With r²SCAN, we obtain for tetragonal rubidium copper trifluoride (RbCuF3) in I4/mcm, tetragonal a theoretical band gap of 1.54 eV. Calculations on tetragonal ordered Sr0.5Ca0.5IrSi in P4mm, tetragonal with GGA-PBEsol yield a theoretical band gap of 0.00 eV. Calculations on trigonal Li2Tl3MoF9 in P-3m1, trigonal with r2SCAN+U yield a theoretical band gap of 1.81 eV. With HSE, we obtain for monoclinic CaNiF4 in C2/c, monoclinic a theoretical band gap of 6.11 eV. With r²SCAN, we obtain for monoclinic Au5Al2 in C2/c, monoclinic a theoretical band gap of 0.00 eV. Experimentally, Au5Al2 (orthorhombic) has a band gap of 0 eV (metallic, no gap). With HSE, we obtain for cubic SrAg3O4 in Pm-3n, cubic a theoretical band gap of 0.00 eV. Calculations on orthorhombic ordered RbLiTe0.5Se0.5 in Imma, orthorhombic (uniaxially strained by +2% along [001]) with DD-r2SCANH+SOC yield a theoretical band gap of 3.80 eV. With HSEsol, we obtain for monoclinic Be8Si8Sb15Te in C2, monoclinic a theoretical band gap of 0.00 eV. Calculations on Zn2Cd2SSe2Te in P1 with HSE yield a theoretical band gap of 1.91 eV. With HSEsol, we obtain for tetragonal HfTiNbAu in P4mm, tetragonal a theoretical band gap of 0.00 eV. With GGA-PBEsol, we obtain for triclinic ordered GaAlTe0.5Se2.5 in P1, triclinic a theoretical band gap of 0.97 eV. Calculations on trigonal Ba3CaFe2Se9 in P3m1, trigonal with HISS (remark: not the ground state) yield a theoretical band gap of 0.00 eV. With HSE, we obtain for monoclinic Ga4SnS7 in Pc, monoclinic a theoretical band gap of 3.19 eV. When it is measured, the band gap is 3.1 eV (monoclinic). Calculations on Au2AlBSe4 in I-4 with GGA-PBEsol yield a theoretical band gap of 0.26 eV. Calculations on orthorhombic AgHS in Aem2, orthorhombic (ε_biax = -1.5% in the (100) plane) with GW (G₀W₀@PBEsol) yield a theoretical band gap of 3.12 eV. Calculations on rhombohedral B5SbAs4 in R3m, rhombohedral with HSE yield a theoretical band gap of 1.28 eV. With HSE, we obtain for trigonal ordered Cd0.4Zn0.6 in P-3m1, trigonal a theoretical band gap of 0.00 eV. With HSE, we obtain for Ge5SSe3Te in R3m a theoretical band gap of 0.51 eV. With HSE, we obtain for monoclinic RbAcGeO4 in P2_1/m, monoclinic a theoretical band gap of 5.18 eV. With HSE, we obtain for orthorhombic Ni5GeAs2 in Immm, orthorhombic a theoretical band gap of 0.00 eV. Calculations on monoclinic Pr2(C2O4)3·6H2O in P2_1/c, monoclinic with HSE (remark: 4f levels left out) yield a theoretical band gap of 5.26 eV. With GGA-PBEsol, we obtain for herzenbergite (tin monosulfide) (remark: doubtful: it relaxed to a cell whose proportions differ from the given one's by over 8%) a theoretical band gap of 0.58 eV. Measurements on it find a band gap of 1.1 eV (herzenbergite, indirect). With PBEsol+DMFT, we obtain for monoclinic MnPt2Ni2 in C2/m, monoclinic (remark: not the ground state) a theoretical band gap of 0.00 eV. Calculations on triclinic C6H8Al2O4 in P-1, triclinic (+2% strain along [001], no Poisson relaxation) with B1WC yield a theoretical band gap of 3.88 eV.